Calculated properties

## scheelite-type CaMoO4 in I41/a
DFT-LDA results
unit-cell volume (Z = 4): 291.1 Å³
volume per atom: 12.13 Å³

## Ba2MgSeO6 in Fm-3m
DFT-LDA results
unit cell volume: 487.4 Å³
number of formula units Z: 4
volume per atom: 12.19 Å³